Calculated properties

Calculations on hexagonal YSi2(10-11) deposited on Au2O3(010) with r²SCAN+rVV10 (remark: this method failed a lab check: work of separation) yield a W_sep of 5.93 J/m². With HSE, we obtain for SbSe2 [C2/m] a theoretical bandgap energy of 1.2 eV. Calculations on CeCl6InSr [No. 163] with HSE yield a theoretical smallest direct gap of 4.50 eV. Calculations on the random-alloy phase of ZnSn(As0.75P0.25)2 [No. 122] with r²SCAN+rVV10 yield a heat of mixing of 2.8 meV per atom, an alloy interaction parameter of 0.030 eV per shared site, a volumetric mass density of 5.33 g/cm³ and an excess volume over the linear Vegard interpolation between end members of 0.0 %. Calculations on the Si_B defect in cesium fluoroborate [No. 62] with r²SCAN with HSE06 band edges yield a number of unpaired electrons per defect of charge +1 of 0.00, a number of unpaired electrons per defect of charge 0 of 1 and a number of unpaired electrons per defect of charge -1 of 0.00. With r²SCAN, we obtain for the (110) surface plane of cubic boron arsenide a surface ionization potential of 5.3 eV. With r²SCAN+rVV10, we obtain for Pm-3m ThRh3(100) on Cmcm BaPd(010) a W_sep of 2.23 J/m², a shortest film–substrate distance of 2.71 Å and a V_CPD of 2.71 eV. Calculations on 2H-AgCoO2 [P63/mmc] with r²SCAN with HSE06 band edges yield a p-type Fermi-level pinning energy relative to the valence band maximum of -0.63 eV and an n-type Fermi-level limit below the conduction band edge of 0.43 eV. Calculations on a neutral Ga-on-P antisite in Fe5GaP [P4/mmm] (28-atom cell, from the pure elements) with r²SCAN yield a defect formation enthalpy ΔHf of 1.5 eV. With r²SCAN, we obtain for BDy3O9W [No. 173] a frequency of the strongest Raman-active phonon of 843 cm-1, a percentage share of the strongest Raman line in the spectrum's area of 25, a Raman efficiency dS/dΩ of the most intense line of 120 ×10⁻⁹ per cm per sr, a Raman scattering efficiency integrated over the whole spectrum of 490 ×10⁻⁹ per cm per sr and an average electronic contribution to the dielectric constant of 4.12. Calculations on MnSTe [No. 216] with r²SCAN yield an electron density-of-states effective mass of 2.1 m0, a CB effective density of states at 300 K of 7.8e+19 cm⁻³, a separation between the lowest conduction band and the next one of the same spin of 0.00 eV, an effective hole mass of 0.85 m0, a m*_DOS,h of 2.4 m0 and a 300 K effective density of valence-band states NV of 9.2e+19 cm⁻³. With r²SCAN + spin-orbit coupling, we obtain for BaP3Pt2 [No. 14] (remark: The undoped crystal's own electrons and holes change the coefficient by 10 μV/K or more up to 10¹⁸ per cm³ at 300 K, up to 10²⁰ at 600 K and up to 10²⁰ at 900 K, and the second set's often at heavier doping and lower temperature too. Those values hang on the gap, and on giving electrons and holes the same relaxation time. r2SCAN usually makes a gap too narrow. HSE06 gives these bands a gap of 0.46 eV) a S (undoped, highest-σ direction, 300 K) of 106 μV K⁻¹, a S (undoped, highest-σ direction, 600 K) of 59 μV K⁻¹, a S (undoped, highest-σ direction, 900 K) of 29 μV K⁻¹, a thermopower S at 300 K (undoped, direction of second-highest electrical conductivity) of 93 μV K⁻¹, a thermopower S at 600 K (undoped, direction of second-highest electrical conductivity) of 114 μV K⁻¹ and a thermopower S at 900 K (undoped, direction of second-highest electrical conductivity) of 84 μV K⁻¹.